{"compound": "Ca3La2Si4", "space_group": "P21/c", "system": "(11-1) surface, ending in half a plane of Ca over La, from the bulk band edges", "method": "r2SCAN meta-GGA", "surface electron affinity [eV]": 2.27}
{"compound": "Y₃ScAl₄", "space_group": "P4/mmm, #123", "method": "r2SCAN meta-GGA", "formation energy [eV per atom]": -0.44}
{"compound": "YZnAsS", "space_group": "R-3m, #166", "method": "r²SCAN shifted to the HSE06 gap", "theoretical onset above band gap [eV]": 0.94, "onset of direct absorption at 10 per μm [eV]": 2.46, "direct absorption at 589 nm [per μm]": 5.3, "efficiency of an ideal solar cell 0.5 μm thick by direct absorption [%]": 12.2}
{"compound": "C₁₄H₂₀CoCuN₄O₁₂", "space_group": "P-1, #2", "method": "r²SCAN+rVV10", "energy above hull [meV/atom]": 202, "cohesive energy [eV/atom]": 4.72, "density [g/cm³]": 2.01}
{"compound": "Na₂Ca₃Si₆O₁₆", "space_group": "P-1, #2", "system": "Na(Ca) center, site 2i at 0.47 0.62 0.62", "method": "HSE06 hybrid DFT", "remark": "further charges may be stable", "transition level above valence band (0/-1) [eV]": 0.74, "transition level below conduction band (0/-1) [eV]": 5.35}
{"compound": "Zn₅Al₃", "space_group": "R-3m, #166", "method": "r2SCAN meta-GGA", "interband ε2 (0.5 eV)": 110, "interband ε2 (0.75 eV)": 71, "interband ε2 (1 eV)": 46, "interband ε2 (1.25 eV)": 25, "interband ε2 (1.5 eV)": 15, "interband ε2 (2 eV)": 18}
{"compound": "Pd₃Si", "space_group": "Pnma, #62", "system": "copper dissolved at low concentration", "method": "r2SCAN meta-GGA", "remark": "it replaces Si", "heat of solution at saturation [eV]": 0.37, "change of volume [Å³ per solute atom]": -0.2}
{"compound": "NaLaSn₂O₆", "space_group": "R3, #146", "system": "on the lattice of NaLaTi2O6", "method": "SevenNet-l3i5 (machine-learned potential)", "remark": "without LO-TO splitting", "highest zone-center phonon [cm⁻¹]": 828}
{"compound": "W₂RuCuAl₈", "space_group": "P312, #149", "method": "DFT-LDA", "density of states within about 0.4 eV of the Fermi level [states/eV per atom]": 0.604}
{"compound": "CuGaGeS₄", "space_group": "I-4, #82", "method": "r2SCAN meta-GGA", "electron density of states mass [m_e]": 0.65, "effective density of conduction states at 300 K [per cm³]": 1.3e+19, "distance to the next conduction band [eV]": 0.73, "hole mass [m_e]": 1.3, "hole density of states mass [m_e]": 4.2, "effective density of valence states at 300 K [per cm³]": 2.2e+20}
{"compound": "Zr₂Si₂TeSe", "space_group": "P4mm, #99", "method": "DFT (PBEsol)", "remark": "without LO-TO splitting", "highest zone-center phonon [cm⁻¹]": 338}
{"compound": "NdGa₃(BO₃)₄", "space_group": "R32, #155", "system": "Va(Ga) center", "method": "r²SCAN with HSE06 band edges", "unpaired electrons (charge -2)": 1, "unpaired electrons (charge -3)": 0.00}